Task: estimate the r2SCAN result for orthorhombic CsScF4 [Cmcm, no. 63].
Answer: formation enthalpy -3.9 eV atom⁻¹

Task: estimate the the study of a defect in HSE06 (with r2SCAN+rVV10's lattice and size correction) result for Br substituting for S in rhombohedral MgAl2S4 [R-3m, no. 166].
Answer: defect acceptor ionization energy E_A − E_V calculated with HSE06 2.46 eV, HSE06 depth of the defect's deepest level from the nearer band edge 0.57 eV and E_C − E_D for Br (HSE06) 0.57 eV

Q: What does r2SCAN+rVV10 with HSE06 band edges give for a film of NaI(110) on Sr2PdO3(001)?
A: The valence band offset of NaI with respect to Sr2PdO3 is -1.13 eV and the conduction band offset of NaI with respect to Sr2PdO3 is 1.31 eV.

Q: What does HSE06 give for Pb2HfNbO6 [R3m]?
A: The lowest q = 0 optical phonon frequency ν_opt (minus sign if imaginary) is -46.10 cm-1.

Q: What does PBEsol give for Sc2PdAu3 [P4mm]?
A: The bulk elastic modulus is 139 GPa.

Q: What does r2SCAN with spin–orbit coupling give for CaCu2S2 [P-3m1]?
A: The undoped electrical conductivity over relaxation time at 900 K is 0.00029 ×10¹⁸ per Ω m s.

Q: What does r2SCAN+rVV10 give for orthorhombic Rb2AgVS4 [Fddd, no. 70]?
A: The theoretical smallest direct gap is 1.69 eV.

Q: What does HSE06+D3 give for tetragonal (NH4)8(ClO4)(IO4)7 [P-4, no. 81]?
A: The formation enthalpy is -0.4 eV atom⁻¹.

Q: What does r2SCAN give for monoclinic Y5Pt2 [C2/c, no. 15]?
A: The ħω_p is 1.93 eV, the root-mean-square Fermi velocity is 1.93 ×10⁵ m/s, the ρλ is 27.3 ×10⁻¹⁶ Ω m², the lowest free-carrier plasma energy is 1.84 eV, the max. plasma freq. is 2.04 eV and the ρ × λ (best axis) is 24.3 ×10⁻¹⁶ Ω m².

Task: estimate the r2SCAN result for orthorhombic LaPdGaAl2 [Imm2, no. 44].
Answer: width of the photon-energy range with hyperbolic dispersion 0.00 eV and ⟨ε_2^inter⟩ (800–2500 nm) 36

Task: estimate the r2SCAN+rVV10 result for tetragonal Nb2Fe [I4/mcm, no. 140].
Answer: density of electronic states g(E) within roughly 0.2 eV on either side of the Fermi level 0.951 states/eV per atom

Task: estimate the r2SCAN result for LaSnGe2 [P4/mmm].
Answer: DOS at the Fermi level (SOC included) 0.55 per eV per atom